| compound | space group | method | result |
|---|---|---|---|
| GeO2 | I-4m2 | r2SCAN+D3(BJ)-ATM | volume of the unit cell 403.6 Å³; number of atoms in the cell 24 |
| P2 Sr3 | P-3m1 | GGA-PBEsol | volume of the unit cell 147.2 Å³; number of atoms in the cell 5; volume per atom 29.45 Å³ |
| Ir2 Ni1 Si4 Ti1 | Pm | PET-OMat-S (machine-learned potential) | volume of the unit cell (8 atoms) 113.0 Å³; volume per atom 14.13 Å³ |
| SnWO4 | Cc | r²SCAN | volume of the unit cell (Z = 4) 331.0 Å³ |
| hexagonal Y2O2S | P-3m1 | GGA-PBE | volume of the unit cell 82.54 Å³; number of formula units Z 1; volume per atom 16.51 Å³ |
| HfSi2O6 | C2 | GGA-PBE | volume of the unit cell (18 atoms) 291.6 Å³ |
| Al2 B1 P3 | P3m1 | PET-OMat-S (machine-learned potential) | volume of the unit cell 106.8 Å³; number of atoms in the cell 6 |
| Pb1 Si1 Zr2 | Pmn2_1 | GGA-PBE | volume of the unit cell (Z = 2) 172.4 Å³ |
| Cu5 Ni1 Zn2 | Pmmm | r²SCAN | volume of the unit cell (8 atoms) 94.30 Å³ |
| Ca2LaNbO6 | R3 | r²SCAN | volume of the unit cell (hexagonal axes) 418.5 Å³; number of formula units Z 3; volume per atom 13.95 Å³ |
| Al3 Pd1 Sc2 | R-3m | HSE | volume of the unit cell (hexagonal axes) 315.5 Å³; number of formula units Z 3 |
| Nb1 Os1 Sb1 | F-43m | r²SCAN | volume of the unit cell (12 atoms) 238.3 Å³ |
| Al4 Co6 Nb1 Ta1 | I4/mmm | optB88-vdW | volume of the unit cell (24 atoms) 296.5 Å³ |
| Be2 Ga1 N4 V1 | I-42m | r²SCAN | volume of the unit cell 149.0 Å³; number of atoms in the cell 16 |
| Pb2 Rh1 | I4/mcm | r2SCAN+rVV10 | volume of the unit cell 262.2 Å³; number of formula units Z 4; volume per atom 21.85 Å³ |
| Cu1 Si3 Sr1 | I4mm | r²SCAN | volume of the unit cell 179.2 Å³; number of atoms in the cell 10 |